Simulation summary

| crystal | space group | theory | result |
|---|---|---|---|
| GaBP₂ | R3m, rhombohedral | GGA-PBEsol | conventional cell volume (hexagonal axes) 187.5 Å³; number of formula units Z 3 |
| BeF₂ | I4̄3m, cubic | r²SCAN | conventional cell volume (Z = 12) 576.0 Å³ |